{"formula": "Sn2CO6", "sg": "C222, No. 21", "xc": "MACE-MPA-0+D3(BJ) (machine-learned potential)", "remark": "doubtful: it relaxed to a cell whose proportions differ from the given one's by over 8%", "volume of the conventional unit cell [Å³]": 297.1, "number of atoms in the cell": 18}
{"formula": "2H-AgAlO2", "xc": "PET-MAD-S 1.6 (machine-learned potential)", "unit cell volume [Å³]": 88.18, "number of atoms in the cell": 8}